formula	space group	system	theory	bulk elastic modulus [GPa]
potassium tantalum selenide (KTaSe2)	P6_3/mmc	-	r2SCAN+rVV10	71
intermetallic TiIr3Ga2	P4/mmm	at 5 GPa	HSE06	278
Fe3Co2	P4/mmm	-	r2SCAN	196
Sr5Zr3F22	P21212	-	r2SCAN	79
ScNb3(PO4)6	R3	-	r2SCAN	66
intermetallic HfPd15Sn4	P4/mmm	-	r2SCAN+rVV10	181
intermetallic Sr2Pd2Bi	Immm	-	r2SCAN+rVV10	60
niobium cobalt arsenide (Nb6CoAs2)	P-62m	-	r2SCAN	198
strontium calcium oxide (Sr5CaO6)	C2/m	-	r2SCAN	96
scandium hafnium sulfide (Sc2HfS4)	Cmmm	-	r2SCAN	79
strontium copper oxide (Sr3Cu2O5)	Immm	-	r2SCAN	113
intermetallic Cu2HfGa	P6_3/mmc	-	PBEsol	150
CsHf4O7N	C2/c	-	PBEsol	53
intermetallic WCo4Pt	F-43m	-	PET-OMat-S (machine-learned potential)	176
intermetallic Ca2PdIn3	P6_3/mmc	-	r2SCAN	60
cesium potassium indium fluoride (Cs2KInF6)	Fm-3m	keeping the Cs2KNiF6 lattice	r2SCAN	71